Simulation summary

According to DFT-PBEsol, Li2RhBi (F-43m) has a unit cell volume (Z = 4) of 256.6 Å³.
According to DFT-PBEsol, niobium pentoxide (Nb2O5) (Pmmn) has a unit cell volume (14 atoms) of 194.6 Å³.
At the DFT (LDA) level, Bi2 Li5 Na1 (P3m1) shows a unit cell volume of 171.1 Å³, a number of formula units Z of 1 and a volume per atom of 21.38 Å³.
At the optB86b-vdW level, orthorhombic silver sulfate shows a unit cell volume of 771.1 Å³ and a number of atoms in the cell of 56.
According to DFT-r2SCAN, As1 Pt2 (I4/mmm) has a unit cell volume (Z = 2) of 103.6 Å³.
According to DFT-PBEsol, Tl2Na2TiTe4 (C222) has a unit cell volume of 720.7 Å³, a number of atoms in the cell of 18 and a volume per atom of 40.04 Å³.
At the DFT-PBEsol level, In1 La1 Pd1 Pt1 (R3m) shows a unit cell volume (hexagonal axes) of 259.0 Å³, a number of atoms in the cell of 12 and a volume per atom of 21.59 Å³.
According to r²SCAN+U, Al1 O4 W1 (C2/m) has a unit cell volume of 237.8 Å³ and a number of atoms in the cell of 24.